Within r2SCAN with HSE06 band edges, the germanium vacancy (V(Ge)) in double perovskite La2MgGeO6 (remark: further charges may be stable) is found to have a unpaired electrons (charge +4) of 0.00, a unpaired electrons (charge +3) of 1, a unpaired electrons (charge +2) of 0.00, a unpaired electrons (charge 0) of 0.00, a unpaired electrons (charge -2) of 0.00 and a unpaired electrons (charge -3) of 1. Within r2SCAN with HSE06 band edges, interstitial H in CdSnF6 (R-3) (remark: further charges may be stable) is found to have a unpaired electrons (charge +1) of 0.00 and a unpaired electrons (charge 0) of 1. Within r2SCAN with HSE06 band edges, indium replacing cadmium (In(Cd)) in Cu2CdSiSe4 (Pmn2_1, No. 31) is found to have a unpaired electrons (charge +1) of 0.00, a unpaired electrons (charge 0) of 1 and a unpaired electrons (charge -1) of 0.00. The oxygen vacancy (V(O)) in BaTi2O5 (Pnma, No. 62) (Wyck. 4c, x/a = 0.27, y/b = 0.25, z/c = 0.72) was studied in r2SCAN with HSE06 band edges (remark: further charges may be stable), where its unpaired electrons (charge +2) equals 0.00, its unpaired electrons (charge +1) equals 1 and its unpaired electrons (charge 0) equals 0.00. Within r2SCAN with HSE06 band edges, the silver vacancy (V(Ag)) in Ag10Si4O13 (P-1, No. 2) (2i position, fractional coordinates 0.21, 0.17, 0.56) (remark: further charges may be stable) is found to have a unpaired electrons (charge 0) of 1 and a unpaired electrons (charge -1) of 0.00. Within r2SCAN with HSE06 band edges, a native oxygen interstitial (O(i)) in Ba2SrTeO6 (R-3, No. 148) is found to have a unpaired electrons (charge +1) of 1, a unpaired electrons (charge 0) of 0.00 and a unpaired electrons (charge -2) of 0.00. Within r2SCAN with HSE06 band edges, Sn on Li's site in Li2CdSnS4 (Pmn21) is found to have a unpaired electrons (charge +3) of 0.00, a unpaired electrons (charge +2) of 1, a unpaired electrons (charge +1) of 0.00 and a unpaired electrons (charge -1) of 0.00. Chromium replacing germanium (Cr(Ge)) in Sr7GeN6 (Pbcn, No. 60) was studied in r2SCAN with HSE06 band edges (remark: further charges may be stable), where its unpaired electrons (charge +2) equals 0.00 and its unpaired electrons (charge +1) equals 1. Within r2SCAN with HSE06 band edges, F on Se's site in La2SiO4Se (Pbcm) (remark: further charges may be stable) is found to have a unpaired electrons (charge +1) of 0.00 and a unpaired electrons (charge 0) of 1. The antimony vacancy (V(Sb)) in RhSbAs (P2_1/c, No. 14) was studied in r2SCAN with HSE06 band edges, where its unpaired electrons (charge 0) equals 1. Potassium replacing barium (K(Ba)) in Ba2ZrS4 (I4/mmm, No. 139) was studied in r2SCAN+rVV10 with HSE06 band edges (remark: The perfect crystal gains by a distortion that a defect or a carrier set off in another calculation, so it is probably unstable at 0 K, and these numbers are for the undistorted form), where its unpaired electrons (charge 0) equals 1 and its unpaired electrons (charge -1) equals 0.00. The lead vacancy (V(Pb)) in PbTiO3 (C2/c, No. 15) was studied in r2SCAN with HSE06 band edges (remark: further charges may be stable), where its unpaired electrons (charge +2) equals 2 and its unpaired electrons (charge -2) equals 0.00. Within r2SCAN with HSE06 band edges, nitrogen replacing oxygen (N(O)) in scheelite-type ZrGeO4 is found to have a unpaired electrons (charge +1) of 2, a unpaired electrons (charge 0) of 1 and a unpaired electrons (charge -1) of 0.00. Nitrogen replacing tellurium (N(Te)) in BiTeI (P2_1/m, No. 11) was studied in r2SCAN+rVV10 with HSE06 band edges (remark: further charges may be stable), where its unpaired electrons (charge 0) equals 1 and its unpaired electrons (charge -1) equals 0.00. F on Se's site in PdSe2 (P21/c) was studied in r2SCAN+rVV10 with HSE06 band edges (remark: further charges may be stable), where its unpaired electrons (charge 0) equals 1 and its unpaired electrons (charge -1) equals 0.00. Interstitial Ga in chalcopyrite AgGaSe2 (I-42d) was studied in r2SCAN with HSE06 band edges (remark: further charges may be stable), where its unpaired electrons (charge +3) equals 0.00, its unpaired electrons (charge +2) equals 1 and its unpaired electrons (charge +1) equals 0.00.